First-principles data

* ErCrO4 [I4122]: r2SCAN+U Cr–O nearest-neighbor distance 1.69 Å, Er–O nearest-neighbor distance 2.27 Å
* RhPd3 [Pmmn]: HSEsol average DOS within approximately ±0.2 eV of the Fermi level 0.502 states/eV per atom, spin polarization around the Fermi energy -69.79 %, highest spin moment of any atom 1.663 μ_B